Simulation summary

At the r²SCAN+rVV10 level, thallium(I) hexachloroosmate(IV) [#139] shows an average Bader charge of Tl of 0.80 e, an average Bader charge of Os of 1.51 e and an average Bader charge of Cl of -0.52 e.

At the r²SCAN level, the 121Sb Mössbauer spectrum of Nb6GeSb [#200] shows a δ_IS (Sb, rel. to InSb) of 3.31 mm/s and a nuclear quadrupole coupling constant of antimony of 0.00 mm/s.

According to r²SCAN+rVV10, LiSrYSe3 [#12] has a magnitude of the Sr quadrupole coupling constant of 22.5 MHz, a highest Sr NQR frequency of 3.74 MHz, a principal component of the electric field gradient at the yttrium site of -0.64 ×10²¹ V/m² and a η of the EFG at Y of 0.50.

At the r²SCAN+rVV10 level, a neutral S-site vacancy (VS) in InSiS3 [#148] (in the sulfur-rich limit) shows an E_form of 2.88 eV.

According to r²SCAN, LaNpN3 [#74] has a hull distance of 8 meV atom⁻¹, an energy of cohesion of 6.08 eV atom⁻¹, a density of 9.36 g/cm³ and an E_form (SOC) of -1.597 eV atom⁻¹.

At the r²SCAN + spin-orbit coupling level, mobile electrons in LaYCu2O2Se2 [#99] shows a 300 K Seebeck coefficient when doped to 1e+18 carriers per cubic centimeter of -353 μV K⁻¹, a 300 K Seebeck coefficient when doped to 1e+19 carriers per cubic centimeter of -169 μV K⁻¹, a 300 K Seebeck coefficient when doped to 1e+20 carriers per cubic centimeter of -57 μV K⁻¹ and a 300 K Seebeck coefficient when doped to 1e+21 carriers per cubic centimeter of -50 μV K⁻¹.

According to r²SCAN, Ho5Pd2In4 [#55] has a ⟨V_Bader⟩(Ho) of 18.0 Å^3, a ⟨V_Bader⟩(Pd) of 25.0 Å^3 and a ⟨V_Bader⟩(In) of 30.4 Å^3.

According to r²SCAN, ZrReO4 [#109] has a highest magnetic moment on any atom of 1.34 μ_B, a magnetic polarization J of 0.00 T and an energy by which FM order is favored over the best competing order of -154 meV per magnetic atom.